Computed values

A neutral Ge vacancy (VGe) (site 3 of 3) in Ge2O5Sr in P-1 (simulation box of 48 atoms) was studied in hybrid DFT (HSE06), where its theoretical gap between filled and empty levels equals 2.334 eV, its net spin moment of the cell equals 2 μB and its largest spin moment on one atom equals 0.741 μB. Rh(111) on molybdenum disilicide-structured WSi2(110) was studied in r²SCAN+rVV10 (remark: this method failed its lab check), where its work of separation equals 5.36 J/m², its work of adhesion (at most twice the metal's surface energy) equals 5.34 J/m² and its contact angle equals 0 degrees. CuIn4Pt2 in R-3m was studied in DFT (r2SCAN), where its theoretical band gap equals 0.00 eV. Ba2Cu2O3 in C2/m was studied in RS-DDH, where its theoretical band gap equals 4.22 eV. Si replacing N (SiN) in MgCN2 (magnesium cyanamide) in P63/mmc (at the chemical potential limit most favorable to the defect) was studied in r²SCAN with HSE06 band edges (remark: further charges may be stable), where its formation energy with Fermi level at valence band top (charge +3) equals 3.23 eV, its formation energy with Fermi level at valence band top (charge +2) equals 4.67 eV, its formation energy with Fermi level at valence band top (charge +1) equals 6.06 eV, its formation energy with Fermi level at valence band top (charge 0) equals 7.72 eV and its formation energy with Fermi level at valence band top (charge -1) equals 11.05 eV. CoMgOsTa in F-43m was studied in DFT (r2SCAN), where its magnetic moment equals 0.00 μB per atom. In0.875Ga0.125As0.625P0.375/In0.625Al0.375As0.8125P0.1875, coherently strained to (001)-oriented InP was studied in HSE06 with spin–orbit coupling, where its electron barrier from the first layer into the second equals 0.414 eV, its hole barrier from the first layer into the second equals 0.184 eV, its theoretical first layer's gap equals 0.729 eV and its theoretical second layer's gap equals 1.33 eV. PdTe6Ti3 in R-3 was studied in DFT (r2SCAN), where its permittivity at 633 nm (ε1) equals 3.7 and its permittivity at 633 nm (ε2) equals 12.